* TaRhSr<sub>2</sub>O<sub>6</sub> in I4/m, No. 87, Ta-site vacancy, in the growth environment that most promotes this defect: r2SCAN with HSE06 band edges (remark: further charges may be stable) defect formation energy of the -4 charge state for E<sub>F</sub> at the valence band edge 7.95 eV, defect formation energy of the -5 charge state for E<sub>F</sub> at the valence band edge 9.57 eV
* Ba2Zn(BO3)2 in C2/m: r2SCAN CBM effective mass 0.51 m_0
* CoRbCsBr<sub>4</sub> in P2<sub>1</sub>/m, No. 11: r2SCAN+U+rVV10 electron effective mass m<sub>e</sub>* at 9° from c 31 m_0
* Zn<sub>2</sub>SrF<sub>6</sub> in C2/m, No. 12, under biaxial strain of +2.4% in the (001) plane, other dimensions fixed: r2SCAN (remark: without LO-TO splitting) highest-frequency Γ mode without LO–TO splitting 451 cm-1